CSi3O8 in C2/m; GGA-PBE; unit-cell volume (24 atoms): 191.2 Å³; volume per atom: 7.968 Å³